{"formula": "Pt7InP2", "sg": "I4/mmm", "xc": "r2SCAN", "bulk modulus K [GPa]": 220}
{"formula": "Ta5VC3", "sg": "P31m", "xc": "r2SCAN", "bulk modulus K [GPa]": 263}